RbAsTe2 (R-3m) | DFT-r2SCAN | volumetric mass density: 5.07 g cm⁻³ | energy relative to competing phases: 108 meV per atom | cohesive energy Ec: 2.49 eV/atom
BaZnSn (P63/mmc) | DFT-r2SCAN | volumetric mass density: 5.61 g cm⁻³ | energy relative to competing phases: -27 meV per atom | cohesive energy Ec: 2.87 eV/atom | DOS at the Fermi level: 0.16 per eV per atom
Ca3NTe (Pm-3m, No. 221) | DFT-PBE | volumetric mass density: 3.74 g cm⁻³ | energy relative to competing phases: 91 meV per atom | cohesive energy Ec: 3.71 eV/atom | DOS at the Fermi level: 0.38 per eV per atom
Ce2Mn2Cu15 (R-3m, No. 166) | DFT-PBE | volumetric mass density: 8.19 g cm⁻³ | energy relative to competing phases: 50 meV per atom | cohesive energy Ec: 3.69 eV/atom | DOS at the Fermi level: 1.24 per eV per atom
Cs2LiMnCl6 (I4/mmm, No. 139) | r²SCAN+U+rVV10 | volumetric mass density: 3.48 g cm⁻³ | energy relative to competing phases: 13 meV per atom
LiLuZnP2 (P3m1, No. 156) | DFT-r2SCAN | volumetric mass density: 5.79 g cm⁻³ | energy relative to competing phases: 39 meV per atom | cohesive energy Ec: 3.90 eV/atom
NaFeO2 (sodium ferrite) (I-42d, No. 122) | DFT-PBE | volumetric mass density: 3.36 g cm⁻³ | energy relative to competing phases: 11 meV per atom | cohesive energy Ec: 4.58 eV/atom; vs lab value: NaFeO2 (phase not stated): density 4.05 g/cm³
Sr5BiNi2O10 (I4/mmm, No. 139) | DFT-r2SCAN | volumetric mass density: 6.23 g cm⁻³ | energy relative to competing phases: 45 meV per atom | cohesive energy Ec: 4.92 eV/atom | DOS at the Fermi level: 0.06 per eV per atom
CsAgUS3 (Cmcm, No. 63) | r²SCAN+rVV10 | volumetric mass density: 5.84 g cm⁻³ | energy relative to competing phases: -70 meV per atom | cohesive energy Ec: 4.62 eV/atom
InTaF6 (Fm-3m, No. 225) | DFT-r2SCAN | volumetric mass density: 3.31 g cm⁻³ | cohesive energy Ec: 5.06 eV/atom
LiMgPt2 (Fm-3m, No. 225) | DFT-PBEsol | volumetric mass density: 12.56 g cm⁻³ | DOS at the Fermi level: 0.28 per eV per atom
GdAuPb (F-43m) | DFT-r2SCAN | volumetric mass density: 11.65 g cm⁻³ | cohesive energy Ec: 4.21 eV/atom | DOS at the Fermi level: 0.02 per eV per atom
PaIr2P2 (P-3m1, No. 164) | DFT-r2SCAN | volumetric mass density: 13.02 g cm⁻³ | energy relative to competing phases: 83 meV per atom | cohesive energy Ec: 6.43 eV/atom | DOS at the Fermi level: 0.39 per eV per atom
K3AgAu2Bi2 (C2/m, No. 12) | r²SCAN+rVV10 | volumetric mass density: 7.09 g cm⁻³ | cohesive energy Ec: 2.72 eV/atom
Hg2SCN (C2/m, No. 12) | r²SCAN+D4 | volumetric mass density: 6.89 g cm⁻³ | energy relative to competing phases: 327 meV per atom
CuMnF4 (C2/m, No. 12) | r²SCAN+U | volumetric mass density: 4.38 g cm⁻³ | energy relative to competing phases: -5 meV per atom